| compound | space group | theory | remark | result |
|---|---|---|---|---|
| Ti2Sn | P63/mmc | PET-OMat-S (machine-learned potential) | - | unit cell volume 110.5 Å³; number of formula units Z 2 |
| orthorhombic NiSnSb | Pmn2_1 | PBEsol | - | unit cell volume (6 atoms) 121.7 Å³; volume per atom 20.28 Å³ |
| V8W | I4/mmm | r²SCAN | - | unit cell volume 246.2 Å³; number of formula units Z 2 |
| tetragonal NiPd2 | I4/mmm | r²SCAN | - | unit cell volume 81.72 Å³; number of formula units Z 2 |
| NbWTe4 | P-3m1 | rev-vdW-DF2 | - | unit cell volume (Z = 2) 312.6 Å³ |
| triclinic Ba3SrN4I2 | P1 | PET-OMat-S (machine-learned potential) | - | unit cell volume (10 atoms) 270.8 Å³ |
| hexagonal Sr2Zn3Al | P-6m2 | HISS | - | unit cell volume (6 atoms) 159.2 Å³ |
| orthorhombic Hg3S2Se | Imm2 | revPBE | - | unit cell volume (12 atoms) 349.9 Å³ |
| Nb6MoPd | I4/mmm | r²SCAN | - | unit cell volume (16 atoms) 276.7 Å³ |
| hexagonal TiWN2 | P-6 | r²SCAN | - | unit cell volume (12 atoms) 126.5 Å³ |
| Mo3SnS8 | P-6m2 | r2SCAN+rVV10 | - | unit cell volume (12 atoms) 229.3 Å³ |
| hexagonal ordered Ta0.5Nb0.5N | P-6m2 | PBEsol | - | unit cell volume (4 atoms) 41.71 Å³ |
| SC16 GaAs | Pa-3 | PET-OMat-S+D3(BJ) (machine-learned potential) | - | unit cell volume (16 atoms) 336.0 Å³ |
| orthorhombic MgAl3B8 | Fmmm | PBEsol | - | unit cell volume (Z = 8) 825.2 Å³ |
| orthorhombic Pt3Pd5 | Cmm2 | MACE-MPA-0 (machine-learned potential) | - | unit cell volume (16 atoms) 247.3 Å³; volume per atom 15.46 Å³ |
| Sr14Nb6O29 | P1 | r2SCAN+rVV10 | - | unit cell volume 754.6 Å³; number of formula units Z 1 |
| Ca2LaSi6 | P6/mmm | r²SCAN | - | unit cell volume (Z = 1) 187.7 Å³ |
| zinc-blende AlP | F-43m | PW91 | - | unit cell volume (8 atoms) 169.8 Å³; volume per atom 21.23 Å³ |
| orthorhombic Ni5Zn2Sn | Cmmm | r²SCAN | - | unit cell volume 195.4 Å³; number of atoms in the cell 16 |
| rhombohedral Sn2SeTe | R-3m | PBEsol | - | unit cell volume (hexagonal axes) 351.1 Å³; number of formula units Z 3; volume per atom 29.25 Å³ |
| hexagonal CrSe | P6_3/mmc | MACE-MPA-0 (machine-learned potential) | not the ground state | unit cell volume (Z = 2) 76.47 Å³; volume per atom 19.12 Å³ |
| Sc2Ge2O7 | C2/c | PET-OMAD-S (machine-learned potential) | - | unit cell volume (44 atoms) 544.9 Å³ |
| monoclinic Pt5Ni7 | Cm | SevenNet-0 (machine-learned potential) | - | unit cell volume (24 atoms) 310.3 Å³ |
| cubic BaSrZrNbO6 | F-43m | r²SCAN | - | unit cell volume 560.4 Å³; number of atoms in the cell 40; volume per atom 14.01 Å³ |